Computed values

formula, symmetry, case, theory, result
CoC4N6, "Pnnm, No. 58", "(100) face, top layer N (out of 3 N), then a half-occupied layer of C, 2 N (out of 3 N) and Co", DFT (r2SCAN), outer atoms move out from slab middle (N) 0.32 Å
LuGa2, "Imma, No. 74", "(011) face, top layer Ga, then Ga and Lu", DFT (r2SCAN), outer atoms move out from slab middle (Ga) -0.19 Å
Sc3Co2Ge3, "Cmcm, No. 63", "(010) face, top layer 2 Sc, then 2 Ge", DFT (r2SCAN), outer atoms move out from slab middle (Sc) -0.17 Å
CaZnOS, "P6_3mc, No. 186", "(11-20) face, top layer CaZnOS, then CaZnOS", DFT (r2SCAN), outer atoms move out from slab middle (Ca) -0.14 Å; outer atoms move out from slab middle (Zn) -0.41 Å; outer atoms move out from slab middle (O) -0.26 Å; outer atoms move out from slab middle (S) 0.15 Å